We ran r2SCAN meta-GGA on Ti3CrAl2 (space group Cmmm) (remark: metallic, and in good metals electrons carry most of the heat) and found that its B/G is 2.07, its longitudinal sound velocity v_L is 7.10 km s⁻¹, its shear wave velocity is 3.84 km s⁻¹, its average sound speed v_avg is 4.29 km s⁻¹, its Debye characteristic temperature is 515 K and its minimal lattice thermal conductivity (k_min) is 1.3 W/(m·K). When tetragonal V4PdGa3 (space group P-4m2, No. 115) is calculated with DFT (PBEsol), the crystal density is 7.90 g/cm3, the ΔE vs. competing phases is 54 meV/atom and the electronic density of states at the Fermi level N(E_F) is 1.00 per eV per atom. We ran r²SCAN+rVV10 shifted to the HSE06 gap on monoclinic RaSrSiS4 (space group P2_1/m, No. 11) and found that its refractive index in the long-wavelength limit is 2.14, its ion-clamped dielectric constant is 4.59, its refractive index at 589 nm is 2.21, its birefringence in the long-wavelength limit is 0.042, its optical birefringence at 589 nm is 0.046 and its Abbe number is 24. When tetragonal Cr5Al2Si (space group I4/mcm, No. 140) (double counting: fixed, bands: pbesol, kelvin: 600) is calculated with PBEsol+DMFT at 600 K with a fixed double counting, paramagnetic, the DMFT gap in the paramagnetic phase is 0.0 eV, the effective mass enhancement from dynamical mean-field theory is 3.63, the DMFT electronic specific heat coefficient per formula unit is 96.3 mJ/(mol K²), the largest long-lived local moment of the paramagnet along a single axis from dynamical mean-field theory is 1.90 μ_B and the largest equal-time local moment ⟨m_z²⟩^(1/2) from dynamical mean-field theory (DMFT) is 2.79 μ_B. We ran r²SCAN+rVV10 on triclinic C4H6CdClN2O4P (space group P-1, No. 2) and found that its effective mass of electrons is 13.00 m_0. We ran r2SCAN meta-GGA on hexagonal La3FeInS7 (space group P6_3, No. 173) and found that its 1D u_rms(La) at 0 K is 0.039 Å, its 1D u_rms(Fe) at 0 K is 0.053 Å, its 1D u_rms(In) at 0 K is 0.041 Å and its 1D u_rms(S) at 0 K is 0.054 Å. When Cu as an interstitial at the interface of NiGe(001) on Ge(001) (1.03×10¹⁴ per cm²) is calculated with r2SCAN meta-GGA (remark: another sort of site lies lower; the contact is strongly strained; an idealized interface; this method failed its lab check), the energy with respect to the main interfacial site when replacing Ge in the germanium interior is 1.72 eV, the relative energy of an interstitial in bulk germanium (main interface site as zero) is 1.93 eV, the energy of the interstitial configuration at the interface, measured from the primary interface site is 0.00 eV, the E(Ni site, 5th atomic layer of NiGe) − E(main interface site) is -0.03 eV, the ΔE (main interface site → interstitial site in bulk NiGe) is 1.10 eV and the relative energy (Ni site in bulk-like NiGe vs. main interface site) is 0.31 eV. When Y2Pt6P (space group R-3m) is calculated with N12, the calculated energy gap is 0.0 eV. When monoclinic NdMoReO8 (space group P2_1/c, No. 14) is calculated with r2SCAN meta-GGA, the elastic constant C11 is 44.4 GPa, the elastic constant C12 is 17.4 GPa, the elastic constant C13 is 20.7 GPa, the elastic constant C22 is 36.8 GPa, the elastic constant C23 is 6.1 GPa and the elastic constant C33 is 77.0 GPa. We ran r²SCAN+U+rVV10 on hexagonal RbMnBr3 (space group P6_3cm, No. 185) and found that its net magnetization is 0.0 μB/atom. We ran HSE06 + spin-orbit coupling on conduction-band electrons in rhombohedral Mg3Sn(CO3)4 (space group R32, No. 155) and found that its 900 K Seebeck coefficient when doped to 1e+18 carriers per cubic centimeter is -750 uV/K, its 900 K Seebeck coefficient when doped to 1e+19 carriers per cubic centimeter is -551 uV/K, its 900 K Seebeck coefficient when doped to 1e+20 carriers per cubic centimeter is -354 uV/K and its 900 K Seebeck coefficient when doped to 1e+21 carriers per cubic centimeter is -166 uV/K. We ran r²SCAN+rVV10 with HSE06 band edges on Va_{Se} in orthorhombic CsErZnSe3 (space group Cmcm, No. 63) (8f site at (0, 0.38, 0.56)) (remark: further charges may be stable) and found that its unpaired-electron count n_unp at a net charge of +2 is 0.00, its unpaired-electron count n_unp at a net charge of +1 is 1 and its unpaired-electron count n_unp at a net charge of 0 is 0.00. When ScMnC2 (space group P63/mmc) is calculated with r2SCAN meta-GGA, the largest site-resolved magnetic moment is 2.51 μ_B, the magnetization is 0.00 T, the magnitude of the spin polarisation of the Fermi-level density of states is 0.00 % and the FM stabilisation energy against the most favourable competing order is -9 meV per magnetic atom. We ran r²SCAN+U on triclinic FeTiO3 (space group P1, No. 1) and found that its largest phonon frequency in the Brillouin zone is 748 cm^-1, its highest LO phonon frequency at Γ is 738 cm^-1, its mean phonon frequency is 362 cm^-1, its Debye temperature from the mean phonon frequency is 695 K, its widest gap in the phonon density of states is 0 cm^-1 and its phonon zero-point energy E_ZP is 67.4 meV/atom. When valence-band holes in orthorhombic CuPSe (space group Pnma, No. 62) is calculated with r²SCAN + spin-orbit coupling (remark: The undoped crystal's own electrons and holes change the coefficient by 10 μV/K or more up to 10²¹ per cm³ at 300 K, up to 10²¹ at 600 K and up to 10²¹ at 900 K, and the second set's often at heavier doping and lower temperature too. Those values, of which some even have their sign reversed, hang on the overlap, and on giving electrons and holes the same relaxation time. r2SCAN can close a real gap), the maximum S²σ/τ at 300 K is 2.6 ×10¹⁰ W/(m K² s), the maximum S²σ/τ at 600 K is 4.2 ×10¹⁰ W/(m K² s) and the maximum S²σ/τ at 900 K is 4.6 ×10¹⁰ W/(m K² s). We ran r2SCAN meta-GGA on tetragonal SrMoMnP2 (space group I-4m2, No. 119) and found that its R(450 nm) is 39 %, its R(550 nm) is 41 %, its R(633 nm) is 45 % and its R(650 nm) is 44 %. We ran r2SCAN meta-GGA on double perovskite NaGdMgWO6 and found that its root mean square displacement (RMSD) of Mg along the crystallographic a axis at 298 K is 0.071 Å, its RMS atomic displacement (Mg, b axis, 298 K) is 0.070 Å, its rms thermal displacement of Mg atoms parallel to c at 298 K is 0.069 Å, its root mean square displacement (RMSD) of W along the crystallographic a axis at 298 K is 0.056 Å, its RMS atomic displacement (W, b axis, 298 K) is 0.056 Å and its rms thermal displacement of W atoms parallel to c at 298 K is 0.057 Å. We ran r²SCAN with HSE06 band edges on O_{i} in triclinic Y3CuO6 (space group P-1, No. 2) (remark: further charges may be stable) and found that its charge-state transition level (-/0) referenced to the VBM is 1.76 eV, its charge-state transition level (-/0) under the CBM is 0.49 eV, its charge-state transition level (2-/-) referenced to the VBM is 2.00 eV and its charge-state transition level (2-/-) under the CBM is 0.26 eV. When tetragonal Ti2MnIr (space group P4/mmm, No. 123) is calculated with r2SCAN meta-GGA, the main component V_zz of the EFG tensor at Ti is 0.07 ×10²¹ V/m², the electric field gradient asymmetry η at the titanium nucleus is 0.00, the unsigned quadrupole coupling constant (QCC) of Ti is 0.391 MHz, the highest Ti NQR frequency is 0.084 MHz, the main component V_zz of the EFG tensor at Mn is 2.94 ×10²¹ V/m² and the electric field gradient asymmetry η at the manganese nucleus is 0.00. We ran r²SCAN shifted to the HSE06 gap on orthorhombic Ba4InReO8 (space group Cmmm, No. 65) and found that its index of refraction for a-polarized light (589 nm) is 2.10, its n (E ∥ b, λ = 589 nm) is 2.14 and its c-axis refractive index at 589 nm is 2.09. We ran HSE06 hybrid DFT on orthorhombic C7H8N4 (space group P2_12_12, No. 18) and found that its calculated minimum direct band gap is 5.63 eV and its calculated E_gap with SO coupling is 5.52 eV. We ran r²SCAN+rVV10 on monoclinic Tl2CdNpS4 (space group P2/m, No. 10) and found that its energy offset ΔE to the next same-spin valence band is 0.17 eV. When crystalline Nb3HfN4 on amorphous HfO2 with 7 O/nm² between them is calculated with r²SCAN with HSE06 band edges (remark: a learned potential made the glass; doubtful), the hole barrier height is 2.652 eV. When the (110) face of clinoenstatite (MgSiO3) (2 O termination above 2 Mg, from the bulk band edges) is calculated with r2SCAN meta-GGA, the valence band maximum below the vacuum level is 7.9 eV.